Formula & Symmetry & Method & Cell volume V [Å³] & Number of atoms in the cell \\
\hline
cubic RbAg$_3$TiSe$_4$ & P$\bar{4}$3m, No. 215 & r2SCAN+rVV10 & 264.8 & 9 \\